DFT results

At the DFT-r2SCAN level, KCo2S2 (I4/mmm) shows an absorption of a small sphere in water (400 to 700 nm) of 17 μm²/μm³ and an absorption of a small sphere in water (700 to 1350 nm) of 6.1 μm²/μm³.
According to DFT-r2SCAN, tetragonal Al3CuLa2Pt4 (P-4m2) has an absorption of a small sphere in water (400 to 700 nm) of 21 μm²/μm³ and an absorption of a small sphere in water (700 to 1350 nm) of 5.7 μm²/μm³.
At the DFT-r2SCAN level, trigonal Ba3In4Sr2 (P-3m1) shows an absorption of a small sphere in water (400 to 700 nm) of 28 μm²/μm³ and an absorption of a small sphere in water (700 to 1350 nm) of 6.5 μm²/μm³.
At the DFT-r2SCAN level, Sr10Al4Si6O (Immm) shows an absorption of a small sphere in water (400 to 700 nm) of 14 μm²/μm³ and an absorption of a small sphere in water (700 to 1350 nm) of 3.8 μm²/μm³.
At the DFT-r2SCAN level, La4Pt3 (R-3c) shows an absorption of a small sphere in water (400 to 700 nm) of 23 μm²/μm³ and an absorption of a small sphere in water (700 to 1350 nm) of 5.0 μm²/μm³.
According to DFT-r2SCAN, tetragonal Ca2HfP3Pt7 (I-4m2) has an absorption of a small sphere in water (400 to 700 nm) of 15 μm²/μm³ and an absorption of a small sphere in water (700 to 1350 nm) of 4.6 μm²/μm³.
According to DFT-r2SCAN, tetragonal Pd5SnTe (P4/mmm) has an absorption of a small sphere in water (400 to 700 nm) of 22 μm²/μm³ and an absorption of a small sphere in water (700 to 1350 nm) of 5.5 μm²/μm³.
According to DFT-r2SCAN, Y2PtAl (P21/m) has an absorption of a small sphere in water (400 to 700 nm) of 28 μm²/μm³ and an absorption of a small sphere in water (700 to 1350 nm) of 5.8 μm²/μm³.
According to DFT-r2SCAN, tetragonal InPt2SiSr (P4/nmm) has an absorption of a small sphere in water (400 to 700 nm) of 29 μm²/μm³ and an absorption of a small sphere in water (700 to 1350 nm) of 5.8 μm²/μm³.
At the DFT-r2SCAN level, orthorhombic Pd2ScY3 (Immm) shows an absorption of a small sphere in water (400 to 700 nm) of 24 μm²/μm³ and an absorption of a small sphere in water (700 to 1350 nm) of 6.4 μm²/μm³.
At the r2SCAN+rVV10 level, tetragonal Ag3Ba2Bi4Ca (P-4m2) shows an absorption of a small sphere in water (400 to 700 nm) of 13 μm²/μm³ and an absorption of a small sphere in water (700 to 1350 nm) of 9.4 μm²/μm³.
At the DFT-r2SCAN level, orthorhombic B4RhYb (Pbam) shows an absorption of a small sphere in water (400 to 700 nm) of 14 μm²/μm³ and an absorption of a small sphere in water (700 to 1350 nm) of 6.3 μm²/μm³.
According to DFT-r2SCAN, tetragonal HfPd2Sc (P4/mmm) has an absorption of a small sphere in water (400 to 700 nm) of 31 μm²/μm³ and an absorption of a small sphere in water (700 to 1350 nm) of 5.8 μm²/μm³.
According to DFT-r2SCAN, tetragonal Fe6GaTi (P4/mmm) has an absorption of a small sphere in water (400 to 700 nm) of 13 μm²/μm³ and an absorption of a small sphere in water (700 to 1350 nm) of 4.0 μm²/μm³.
According to DFT-r2SCAN, tetragonal Al2MnNiPd2Ti2 (P-4m2) has an absorption of a small sphere in water (400 to 700 nm) of 11 μm²/μm³ and an absorption of a small sphere in water (700 to 1350 nm) of 4.7 μm²/μm³.
At the DFT-r2SCAN level, tetragonal CaInPt2Si (P4/nmm) shows an absorption of a small sphere in water (400 to 700 nm) of 29 μm²/μm³ and an absorption of a small sphere in water (700 to 1350 nm) of 5.7 μm²/μm³.
At the DFT-r2SCAN level, Ra2AgO3 (Immm) shows an absorption of a small sphere in water (400 to 700 nm) of 6.4 μm²/μm³ and an absorption of a small sphere in water (700 to 1350 nm) of 16 μm²/μm³.
According to DFT-r2SCAN, orthorhombic Fe6Si5Ti (Immm) has an absorption of a small sphere in water (400 to 700 nm) of 7.1 μm²/μm³ and an absorption of a small sphere in water (700 to 1350 nm) of 2.9 μm²/μm³.
According to DFT-r2SCAN, monoclinic As4Pd (P2_1/c) has an absorption of a small sphere in water (400 to 700 nm) of 12 μm²/μm³ and an absorption of a small sphere in water (700 to 1350 nm) of 7.2 μm²/μm³.
According to DFT-r2SCAN, cubic NZr4 (Pm-3m) has an absorption of a small sphere in water (400 to 700 nm) of 14 μm²/μm³ and an absorption of a small sphere in water (700 to 1350 nm) of 5.2 μm²/μm³.
At the DFT-r2SCAN level, rhombohedral Pt3Sn4 (R-3m) shows an absorption of a small sphere in water (400 to 700 nm) of 13 μm²/μm³ and an absorption of a small sphere in water (700 to 1350 nm) of 5.6 μm²/μm³.
According to DFT-r2SCAN, Ti2Mn (I4/mmm) has an absorption of a small sphere in water (400 to 700 nm) of 8.6 μm²/μm³ and an absorption of a small sphere in water (700 to 1350 nm) of 3.2 μm²/μm³.
According to DFT-r2SCAN, NiAu5Zn6 (Immm) has an absorption of a small sphere in water (400 to 700 nm) of 19 μm²/μm³ and an absorption of a small sphere in water (700 to 1350 nm) of 2.3 μm²/μm³.
According to DFT-r2SCAN, tetragonal AgAu2Ge (P4/mmm) has an absorption of a small sphere in water (400 to 700 nm) of 15 μm²/μm³ and an absorption of a small sphere in water (700 to 1350 nm) of 3.6 μm²/μm³.
At the DFT-r2SCAN level, Ca2PtAu3Al4 (P-4m2) shows an absorption of a small sphere in water (400 to 700 nm) of 25 μm²/μm³ and an absorption of a small sphere in water (700 to 1350 nm) of 3.7 μm²/μm³.
At the DFT-r2SCAN level, tetragonal As3La2Rh4Zr (P-4m2) shows an absorption of a small sphere in water (400 to 700 nm) of 11 μm²/μm³ and an absorption of a small sphere in water (700 to 1350 nm) of 4.7 μm²/μm³.
According to DFT-r2SCAN, Ti2WAu (P4/mmm) has an absorption of a small sphere in water (400 to 700 nm) of 12 μm²/μm³ and an absorption of a small sphere in water (700 to 1350 nm) of 4.9 μm²/μm³.
At the r2SCAN+rVV10 level, NbNi2S3 (P21/m) shows an absorption of a small sphere in water (400 to 700 nm) of 11 μm²/μm³ and an absorption of a small sphere in water (700 to 1350 nm) of 5.6 μm²/μm³.
At the DFT-r2SCAN level, cubic Au3Bi4O12 (Im-3) shows an absorption of a small sphere in water (400 to 700 nm) of 14 μm²/μm³ and an absorption of a small sphere in water (700 to 1350 nm) of 13 μm²/μm³.
According to DFT-r2SCAN, hexagonal AlAuNb (P-6m2) has an absorption of a small sphere in water (400 to 700 nm) of 16 μm²/μm³ and an absorption of a small sphere in water (700 to 1350 nm) of 4.5 μm²/μm³.
At the DFT-r2SCAN level, orthorhombic RhTa4W3 (Pmmm) shows an absorption of a small sphere in water (400 to 700 nm) of 13 μm²/μm³ and an absorption of a small sphere in water (700 to 1350 nm) of 3.4 μm²/μm³.
According to r2SCAN+rVV10, Sr3InO (C2/c) has an absorption of a small sphere in water (400 to 700 nm) of 37 μm²/μm³ and an absorption of a small sphere in water (700 to 1350 nm) of 12 μm²/μm³.